* trigonal C₄SiTiW₂ [No. 156]: r2SCAN mean atomic volume 12.2 Å^3/atom
* P3₁21 IrGe₄ (101̄1) deposited on Fm3̄m SrSe (100): r2SCAN+rVV10 with HSE06 band edges (remark: this method failed a lab check: a barrier's change between two metals on one substrate) n-type Schottky barrier 1.36 eV, p-type Schottky barrier 1.58 eV
* tetragonal Ca₂Ga₃Pt₄Zn [No. 115]: r2SCAN Ca 3d PDOS at EF (states/eV/Ca atom) 0.31, Pt 5d PDOS at EF (states/eV/Pt atom) 0.18, Zn 3d PDOS at EF (states/eV/Zn atom) 0.009, Ga 4s PDOS at EF (states/eV/Ga atom) 0.071, Ga 4p PDOS at EF (states/eV/Ga atom) 0.42
* monoclinic C₂H₅ClN₄ [No. 14]: r2SCAN with spin–orbit coupling spin splitting ΔEVB 0.00 meV, valence-band linear Rashba/Dresselhaus spin-splitting coefficient 0.00 eV Å, CB spin splitting 0.00 meV, conduction band spin splitting parameter αc 0.00 eV Å
* tetragonal InNi₅V [No. 123]: r2SCAN V 3d PDOS at EF (states/eV/V atom) 0.91, Ni 3d PDOS at EF (states/eV/Ni atom) 0.19, In 5s PDOS at EF (states/eV/In atom) 0.053, In 5p PDOS at EF (states/eV/In atom) 0.14
* hexagonal As₂NiY₂ [No. 194]: r2SCAN resistivity × MFP, worst axis 72.9 ×10⁻¹⁶ Ω m²
* Sn2Hg2SeTe3 [Cmmm]: PBEsol mean atomic volume 27.8 Å^3/atom
* rhombohedral F₂HTl [No. 166], uniaxial strain ∥ [0001]: +0.5%: DD-r2SCANH computed Eg (direct) 7.703 eV
* monoclinic C₃N₆Y₂ [No. 12], Ca-for-Y substitution: r2SCAN with HSE06 band edges (remark: further charges may be stable) spectral width of the emission at room temperature (e⁻ capture, initial q = 0) 0.48 eV
* rhombohedral Cl₆NaSr₂Tl [No. 146]: HSE06 computed direct band gap 5.31 eV, computed electronic band gap Eg with SOC included 5.06 eV, computed minimum vertical band gap in the presence of SOC 5.06 eV
* monoclinic C₁₄H₁₀Br₂N₂ [No. 14]: r2SCAN+rVV10 shifted to the HSE06 gap refractive index along the b axis at 589 nm 1.70, RI at 589 nm (vibration direction 41° from a) 1.99, refractive index at 41° from [001] at a wavelength of 589 nm 2.58
* zinkosite (O₄SZn), Li-for-Zn substitution: DD-RSH-CAM (remark: further charges may be stable; By its imaginary polar vibration the perfect crystal would distort at 0 K, and these numbers are for the undistorted form) E(0/-1) - E_VBM 2.20 eV, E_CBM - E(0/-1) 6.69 eV
* orthorhombic AlYZn [No. 46]: r2SCAN Y local moment 0.10 μB
* monoclinic Br₁₂Cu₅Li [No. 12]: r2SCAN+rVV10 formation energy relative to the convex hull 21 meV/atom, E_coh 2.75 eV atom⁻¹, calculated density 4.73 g/cc
* rhombohedral BiLu₂Sb [No. 166]: r2SCAN lattice parameter a 4.338 Å, cell parameter along the c axis 21.28 Å, calculated density 9.779 g/cc, mean nearest-neighbor separation 3.057 Å, average distance between Bi and its 6 nearest neighbours 3.092 Å
* orthorhombic Bi₂Pd₂Te [No. 36]: r2SCAN Pd–Te nearest-neighbor distance 2.75 Å, Pd–Bi nearest-neighbor distance 2.77 Å
* C22H20Ag2F6N4O6S2 [P-1]: r2SCAN+rVV10 in-plane me* 18 m_e, electron DOS effective mass 11 m_e, effective density of states at the conduction band edge at room temperature 8.9e+20 cm^-3, E_CB2 − E_CB1 0.01 eV, effective mass of holes 34 m_e, in-plane mh* 37 m_e
* Si₀.₅₁Y₀.₂₅La₀.₁₈Zr₀.₀₆O₁.₇₈₅ glass: r2SCAN+rVV10 (remark: a learned potential made the glass) amorphous limit of thermal conductivity (Cahill–Pohl) at room temperature 0.94 W/m·K, Cahill minimum lattice thermal conductivity κ_min at high temperature 1.1 W/m·K, longitudinal acoustic (LA) sound velocity vLA 5.26 km s⁻¹, transverse sound speed cT 2.83 km s⁻¹
* orthorhombic BrF₃PdTl₂ [No. 38], +2.25% shear deformation between [001] and [100]: HSE06 computed bandgap energy 2.90 eV
* hexagonal CoP₂W [No. 194]: r2SCAN a-axis CTE at room temperature 5.3 ×10⁻⁶ K⁻¹, linear thermal expansion coefficient αb at room temperature 5.3 ×10⁻⁶ K⁻¹, linear thermal expansion coefficient along the c axis at room temperature 9.1 ×10⁻⁶ K⁻¹
* cubic CoSbSn [No. 216]: r2SCAN intraband plasma frequency 4.24 eV, √⟨v_F²⟩ 5.10 ×10⁵ m/s, ρλ 16.2 ×10⁻¹⁶ Ω m²
* tetragonal Er₂Ga₂Mg [No. 127]: r2SCAN formation energy per atom -0.62 eV atom⁻¹
* tetragonal HfTe₄ [No. 124]: PET-OMat-S (machine-learned potential) elastic stiffness coefficient c44 12.87 GPa, VRH Poisson's ratio 0.182, polycrystalline longitudinal sound velocity 2.644 km s⁻¹, polycrystalline shear wave velocity 1.648 km s⁻¹, Debye characteristic temperature from elastic data 168.2 K
* tetragonal Fe₃TaTi₂ [No. 123]: r2SCAN mean interband ε″ (800–2500 nm) 33